Computed values

At the r²SCAN level, Sc4Cu3Au in #47 shows a mean Bader basin volume (Sc) of 11.5 Å³, a mean Bader basin volume (Cu) of 22.4 Å³ and a mean Bader basin volume (Au) of 28.0 Å³.

At the SOGGA11-X level, anti-Ruddlesden–Popper Ca4Bi2O (+4.5% biaxial strain in the (100) plane) shows a calculated smallest direct gap of 2.535 eV.